crystal; symmetry; system; functional; remark; result
barium aluminum niobate (Ba2AlNbO6); Fm-3m, no. 225; O monovacancy; r2SCAN with HSE06 band edges; -; "transition level above valence band (+2/+1) 3.22 eV; transition level below conduction band (+2/+1) 1.26 eV; transition level above valence band (+1/0) 3.89 eV; transition level below conduction band (+1/0) 0.60 eV; transition level above valence band (0/-1) 4.23 eV; transition level below conduction band (0/-1) 0.25 eV"
Zn4SeS3; R3m, no. 160; Se monovacancy; DD-RSH-CAM; further charges may be stable; "transition level above valence band (+2/0) 1.41 eV; transition level below conduction band (+2/0) 1.93 eV; transition level above valence band (0/-2) 3.07 eV; transition level below conduction band (0/-2) 0.27 eV"
zincblende indium nitride; -; H interstitial defect; HSE06; -; "transition level above valence band (+1/0) 0.47 eV; transition level below conduction band (+1/0) 0.00 eV"
BeAl2SiN4; I-42m, no. 121; N monovacancy; DD-RSH-CAM; -; "transition level above valence band (0/-1) 5.30 eV; transition level below conduction band (0/-1) 0.36 eV"
LaZnSbO; P4/nmm, no. 129; O-on-Sb antisite; r2SCAN with HSE06 band edges; -; "transition level above valence band (0/-1) 0.01 eV; transition level below conduction band (0/-1) 0.57 eV"
La2Pd2O5; P42/m; interstitial Pd; HSE06; further charges may be stable; "transition level above valence band (+3/+2) 0.13 eV; transition level below conduction band (+3/+2) 2.75 eV; transition level above valence band (+2/+1) 0.80 eV; transition level below conduction band (+2/+1) 2.07 eV; transition level above valence band (+1/0) 2.14 eV; transition level below conduction band (+1/0) 0.73 eV"
brannerite-type ZnV2O6; C2/m; interstitial H; r2SCAN with HSE06 band edges; -; "transition level above valence band (+1/0) 2.43 eV; transition level below conduction band (+1/0) 1.39 eV"
mercury cadmium telluride (HgCd3Te4); P-4m2, no. 115; Te-on-Cd antisite, crystallographic site 2f, (x, y, z) = (0.5, 0.5, 0.25); r2SCAN+rVV10 with HSE06 band edges; further charges may be stable; "transition level above valence band (+2/+1) 0.20 eV; transition level below conduction band (+2/+1) 0.92 eV; transition level above valence band (+1/0) 0.33 eV; transition level below conduction band (+1/0) 0.79 eV; transition level above valence band (0/-2) 0.97 eV; transition level below conduction band (0/-2) 0.15 eV"
I-copper tungsten sulfide; I-42m, no. 121; Cu self-interstitial; r2SCAN+rVV10 with HSE06 band edges; -; "transition level above valence band (+1/0) 1.75 eV; transition level below conduction band (+1/0) 0.58 eV"
rock-salt SrTe; Fm-3m; interstitial H; r2SCAN+rVV10 with HSE06 band edges; further charges may be stable; "transition level above valence band (+1/-1) 1.21 eV; transition level below conduction band (+1/-1) 1.23 eV"
tetragonal lanthanum vanadate; -; Si atom occupying a vanadium lattice site; HSE06; further charges may be stable; "transition level above valence band (0/-1) 1.05 eV; transition level below conduction band (0/-1) 3.54 eV"
BaSm2PtO5; P4/mbm; Ba vacancy; r2SCAN with HSE06 band edges; "further charges may be stable; 4f levels left out"; "transition level above valence band (-1/-2) 0.84 eV; transition level below conduction band (-1/-2) 3.06 eV"